yttrium platinum oxide (YPt₂O₄) (I4₁/a, tetragonal) by DFT (r2SCAN) => resistivity times mean free path along worst axis 658 ×10⁻¹⁶ Ω m²
strontium nickel silver germanide (SrNiAgGe₂) (I-4m2, tetragonal) by DFT (r2SCAN) => resistivity times mean free path along worst axis 13.2 ×10⁻¹⁶ Ω m²
α-MnAs (P63/mmc) by DFT (r2SCAN) => resistivity times mean free path along worst axis 14.2 ×10⁻¹⁶ Ω m², spin polarisation of current 52 %
MgInGa2 (P4/mmm) by DFT (r2SCAN) => resistivity times mean free path along worst axis 8.36 ×10⁻¹⁶ Ω m²